Compound & Symmetry & Functional & Result \\
\hline
tetragonal BaMnRhAs$_2$ & I-4m2, No. 119 & r²SCAN & energy above hull (E$_{hull}$) 79 meV per atom; cohesive energy 4.18 eV/atom; electronic density of states at the Fermi level N(E$_F$) 0.46 per eV per atom; γ$_{bare}$ 5.45 mJ/(mol K²); ρ 6.78 g/cc \\
TiRhIrPt & Pmmm & r²SCAN & energy above hull (E$_{hull}$) 7 meV per atom; cohesive energy 6.56 eV/atom; electronic density of states at the Fermi level N(E$_F$) 0.43 per eV per atom; γ$_{bare}$ 4.04 mJ/(mol K²); ρ 15.57 g/cc; formation energy with SOC -0.824 eV/atom \\
orthorhombic MnNiGe & Pnma & r²SCAN & energy above hull (E$_{hull}$) 14 meV per atom; cohesive energy 4.24 eV/atom; electronic density of states at the Fermi level N(E$_F$) 0.45 per eV per atom; γ$_{bare}$ 3.18 mJ/(mol K²); ρ 7.83 g/cc \\
monoclinic YbU(PO$_4$)$_2$ & C2, No. 5 & r2SCAN+U & energy above hull (E$_{hull}$) 0.0 meV per atom; electronic density of states at the Fermi level N(E$_F$) 0.88 per eV per atom; γ$_{bare}$ 25.0 mJ/(mol K²); ρ 6.60 g/cc \\